{"formula": "monoclinic HfVSn2S8", "sg": "C2/m, no. 12", "xc": "PBEsol", "cell volume V (24 atoms) [Å³]": 523.8, "volume per atom [Å³]": 21.83}
{"formula": "orthorhombic Pb3HfTi2O9", "sg": "Pmm2, no. 25", "xc": "PBEsol", "cell volume V (Z = 1) [Å³]": 196.2}
{"formula": "tetragonal K5SrCaP3", "sg": "I-4m2, no. 119", "xc": "r2SCAN", "cell volume V (20 atoms) [Å³]": 648.8}
{"formula": "KBaAs", "sg": "P63/mmc", "xc": "r2SCAN+rVV10", "cell volume V [Å³]": 196.5, "number of formula units Z": 2}
{"formula": "orthorhombic YScAl2N4", "sg": "Pmm2, no. 25", "xc": "LDA", "cell volume V [Å³]": 83.41, "number of formula units Z": 1, "volume per atom [Å³]": 10.43}
{"formula": "monoclinic MoV3Se8", "sg": "C2/m, no. 12", "xc": "PBEsol", "cell volume V (Z = 2) [Å³]": 443.9, "volume per atom [Å³]": 18.50}
{"formula": "GdZn7Ni11AlO32", "sg": "Cm", "xc": "r2SCAN+U", "cell volume V (104 atoms) [Å³]": 1030}
{"formula": "MgLa2SiO6", "sg": "R-3", "xc": "LAK", "cell volume V (hexagonal axes) [Å³]": 338.3, "number of atoms in the cell": 30, "volume per atom [Å³]": 11.28}
{"formula": "monoclinic Au2TeSe2", "sg": "C2/m, no. 12", "xc": "r2SCAN+rVV10", "cell volume V (10 atoms) [Å³]": 228.2, "volume per atom [Å³]": 22.82}
{"formula": "TiCu5", "sg": "F-43m", "xc": "r2SCAN", "cell volume V (24 atoms) [Å³]": 299.8}
{"formula": "rhombohedral Li2TaNbS6", "sg": "R-3, no. 148", "xc": "PBEsol", "cell volume V (hexagonal axes) [Å³]": 553.0, "number of formula units Z": 3}
{"formula": "monoclinic ordered Sn0.75Si0.25Se2", "sg": "C2/m, no. 12", "xc": "LDA", "cell volume V [Å³]": 591.9, "number of atoms in the cell": 24, "volume per atom [Å³]": 24.66}
{"formula": "tetragonal CsLiBr2", "sg": "P4/nmm, no. 129", "xc": "r2SCAN", "cell volume V [Å³]": 267.5, "number of formula units Z": 2}
{"formula": "VMoSi4", "sg": "Cmme", "xc": "PET-OMat-S (machine-learned potential)", "cell volume V (24 atoms) [Å³]": 318.0, "volume per atom [Å³]": 13.25}
{"formula": "B8 BeTe", "xc": "rSCAN", "cell volume V [Å³]": 77.45, "number of formula units Z": 2}
{"formula": "trigonal LiSrAlF6", "sg": "P-31c, no. 163", "xc": "LDA", "cell volume V [Å³]": 216.2, "number of atoms in the cell": 18}